{"formula": "UCoRbS₃", "sg": "Cmcm", "xc": "r2SCAN", "cohesive energy (E_coh) [eV atom⁻¹]": 4.76, "density [g/cm³]": 5.28}
{"formula": "BaSr11", "sg": "P4/mmm", "xc": "r2SCAN", "cohesive energy (E_coh) [eV atom⁻¹]": 1.81, "density [g/cm³]": 2.62}
{"formula": "Ba2NpCmO6", "sg": "Fm-3m", "xc": "r2SCAN", "cohesive energy (E_coh) [eV atom⁻¹]": 6.19, "density [g/cm³]": 8.28, "formation energy per atom including spin-orbit coupling [eV atom⁻¹]": -3.298}
{"formula": "Np₂CrK₂Se₆", "sg": "C2/m", "xc": "r2SCAN+rVV10", "cohesive energy (E_coh) [eV atom⁻¹]": 4.34, "density [g/cm³]": 5.51}